{"formula": "CaYSc2", "sg": "#99", "xc": "r2SCAN", "unit cell volume (Z = 1) [Å³]": 124.9}
{"formula": "NbBr2F2", "sg": "Cmmm", "xc": "rev-vdW-DF2", "unit cell volume [Å³]": 216.7, "number of formula units Z": 2, "volume per atom [Å³]": 21.67}
{"formula": "Rb2PdF2Br2", "sg": "#25", "xc": "TM", "unit cell volume (7 atoms) [Å³]": 186.1, "volume per atom [Å³]": 26.59}
{"formula": "Be4SbAsN6", "sg": "#8", "xc": "PBEsol", "unit cell volume (24 atoms) [Å³]": 219.6}
{"formula": "iron pyrite (FeS2)", "xc": "PBE", "unit cell volume (Z = 4) [Å³]": 158.9}
{"formula": "Cs3HSe2O8", "sg": "#12", "xc": "MACE-MPA-0 (machine-learned potential)", "unit cell volume (28 atoms) [Å³]": 582.5}
{"formula": "AuLi2Zn", "sg": "#216", "xc": "WC", "unit cell volume (Z = 4) [Å³]": 228.1, "volume per atom [Å³]": 14.26}
{"formula": "Zn3InO4", "sg": "#121", "xc": "SG4", "unit cell volume (Z = 2) [Å³]": 209.4}
{"formula": "CaLaAlO4", "sg": "#107", "xc": "r2SCAN", "unit cell volume [Å³]": 169.1, "number of formula units Z": 2}
{"formula": "ordered Sc0.6Al0.4N", "sg": "#166", "xc": "PET-OMat-S (machine-learned potential)", "unit cell volume (hexagonal axes) [Å³]": 308.9, "number of atoms in the cell": 30, "volume per atom [Å³]": 10.30}
{"formula": "NaCaCrH6", "sg": "#216", "xc": "r2SCAN", "unit cell volume [Å³]": 378.4, "number of atoms in the cell": 36}
{"formula": "AgAu5In2", "sg": "#139", "xc": "SevenNet-0 (machine-learned potential)", "unit cell volume [Å³]": 304.2, "number of formula units Z": 2}
{"formula": "Ge3Sn3N8", "sg": "P-6", "xc": "PBE", "unit cell volume [Å³]": 205.7, "number of formula units Z": 1, "volume per atom [Å³]": 14.69}
{"formula": "CsCo2P2", "sg": "#139", "xc": "r2SCAN", "unit cell volume [Å³]": 198.1, "number of atoms in the cell": 10}
{"formula": "NiCuAs2", "sg": "#164", "xc": "PBEsol", "unit cell volume [Å³]": 58.96, "number of atoms in the cell": 4}
{"formula": "scandium monoselenide", "sg": "#187", "xc": "LAK", "unit cell volume (2 atoms) [Å³]": 42.75}
{"formula": "Ti4VN4", "sg": "#87", "xc": "r2SCAN", "unit cell volume (Z = 2) [Å³]": 185.4, "volume per atom [Å³]": 10.30}
{"formula": "HfPtAl", "sg": "P-62m", "xc": "PBEsol", "unit cell volume [Å³]": 154.7, "number of atoms in the cell": 9, "volume per atom [Å³]": 17.19}
{"formula": "GaScN2", "sg": "P-4m2", "xc": "PET-OMAD-S (machine-learned potential)", "unit cell volume [Å³]": 51.08, "number of atoms in the cell": 4, "volume per atom [Å³]": 12.77}
{"formula": "Ga7NP3As3", "sg": "#160", "xc": "PBEsol", "unit cell volume (hexagonal axes) [Å³]": 835.5, "number of formula units Z": 3, "volume per atom [Å³]": 19.89}
{"formula": "MgLuNi2P2", "sg": "P-3m1", "xc": "HSE06", "unit cell volume [Å³]": 90.84, "number of atoms in the cell": 6}
{"formula": "BaNi2Al", "sg": "#12", "xc": "r2SCAN", "unit cell volume (Z = 40) [Å³]": 4034}
{"formula": "CaPa2Se6", "sg": "#12", "xc": "r²SCAN+rVV10", "unit cell volume [Å³]": 590.0, "number of atoms in the cell": 18}
{"formula": "Sr2CaRuO6", "sg": "#87", "xc": "mBEEF", "unit cell volume [Å³]": 277.2, "number of atoms in the cell": 20, "volume per atom [Å³]": 13.86}
{"formula": "BaBiI", "sg": "#129", "xc": "rev-vdW-DF2", "unit cell volume [Å³]": 231.3, "number of atoms in the cell": 6}
{"formula": "TaCu", "sg": "P63/mmc", "xc": "PET-OMat-S (machine-learned potential)", "unit cell volume [Å³]": 65.62, "number of formula units Z": 2}
{"formula": "Nb6Cr", "sg": "C2/m", "xc": "GFN1-xTB (tight binding)", "unit cell volume (Z = 2) [Å³]": 244.5, "volume per atom [Å³]": 17.47}
{"formula": "Ga2InAsSb2", "sg": "#44", "xc": "HSE06", "unit cell volume (Z = 2) [Å³]": 344.9}
{"formula": "sodium peroxide", "sg": "#189", "xc": "revTPSS", "unit cell volume [Å³]": 151.0, "number of formula units Z": 3}
{"formula": "ordered GeMgS0.5Te1.5", "sg": "#123", "xc": "r2SCAN", "unit cell volume (8 atoms) [Å³]": 197.4}
{"formula": "Sb2SeSI2", "sg": "#26", "xc": "PBE+D3", "unit cell volume [Å³]": 379.5, "number of formula units Z": 2}
{"formula": "Pt4BeZn2", "sg": "P4/mmm", "xc": "r2SCAN", "unit cell volume [Å³]": 98.00, "number of formula units Z": 1}